Simulation summary

Crystal & Symmetry & Case & Theory & Remark & Result \\
\hline
V3Ir4Al8 & Pm-3m & - & DFT (r2SCAN) & - & elastic stiffness C11 256 GPa; elastic stiffness C12 139 GPa; elastic stiffness C44 134 GPa \\
Ni4Ir3 & No. 139 & - & DFT (r2SCAN) & - & electronic density of states at the Fermi level N(EF) 1.11 per eV per atom \\
Mg2RuFeO6 & No. 146 & neutral ruthenium-on-iron antisite defect, pure-element reservoirs, 40-atom supercell & DFT (PBEsol) & doubtful & formation enthalpy 1.2 eV \\
Mg6SeS5 & No. 12 & vacant magnesium site, Wyckoff position 8j (0.24, 0.33, 0.75) & r2SCAN with HSE06 band edges & - & (2+/−) transition level above the valence band 0.70 eV; (2+/−) transition level below the conduction band 2.83 eV; (−/2−) double acceptor level above the valence band 0.94 eV; (−/2−) double acceptor level below the conduction band 2.59 eV \\
ScAl7Ti8N16 & P-1 & (132) surface & DFT (r2SCAN) & - & electron work function 2.6 eV \\
NbSi & No. 198 & - & DFT (r2SCAN) & - & elastic stiffness C11 327 GPa; elastic stiffness C12 110 GPa; elastic stiffness C44 70.7 GPa \\
RbAcTiS4 & No. 11 & - & r2SCAN+rVV10 & - & nearest-neighbour Ti–S distance 2.24 angstrom; nearest-neighbour Ac–S distance 2.99 angstrom; nearest-neighbour Rb–S distance 3.38 angstrom \\
ordered HgTe0.5Se0.25S0.25 & No. 121 & - & r2SCAN+rVV10 & - & atomic volume 31 Å³ per atom \\
Na2UI6 & R-3 & - & r2SCAN+rVV10 shifted to the HSE06 gap & - & theoretical absorption onset energy minus bandgap 0.13 eV; direct optical absorption onset E_onset at 10 μm⁻¹ 3.56 eV; linear absorption coefficient (direct transitions, 589 nm) 0.00 per μm; ideal solar conversion efficiency of a 0.5 micron thick PV cell without phonon-assisted absorption 3.3 % \\
Eu3InO & No. 221 & - & r2SCAN+rVV10 & - & G-modulus 26.4 GPa; elastic modulus 67.9 GPa; Poisson ratio (ν) 0.29; theoretical density 7.81 g/cc; incompressibility K 53.1 GPa; universal elastic anisotropy index 0.22 \\
Cu2CdSnSe3S & No. 8 & conduction electrons & r2SCAN + SOC & The undoped crystal's own electrons and holes change the coefficient by 10 μV/K or more up to 10¹⁸ per cm³ at 300 K, up to 10¹⁹ at 600 K and up to 10¹⁹ at 900 K, and the second set's often at heavier doping and lower temperature too. Those values hang on the gap, and on giving electrons and holes the same relaxation time. r2SCAN usually makes a gap too narrow. HSE06 gives these bands a gap of 0.71 eV & thermopower S with 1e+18 carriers/cm³ at 300 K -109 uV/K; thermopower S with 1e+19 carriers/cm³ at 300 K -56 uV/K \\
Rb5RuO4F2 & No. 38 & - & DFT (r2SCAN) & - & DOS effective mass md* of the conduction band 10 mₑ; NC (300 K) 8.1e+20 per cm³; separation between the lowest conduction band and the next one of the same spin 0.48 eV; mh* 20 mₑ; hole DOS effective mass 11 mₑ; effective DOS Nv (T = 300 K) 9.4e+20 per cm³ \\